With band alignment (HSE06, as a correction to r2SCAN+rVV10), we obtain for a (112̄0) slab of rhombohedral BaSnF₆ (barium hexafluorostannate) in R3̄ (against: CdTe) a HSE06 conduction band offset relative to CdTe for the most stable surface of 0.54 eV, an Ev(CdTe) − Ev (HSE06, lowest-energy facet) of 5.46 eV and a minimum band offset relative to CdTe (HSE06) of 0.54 eV.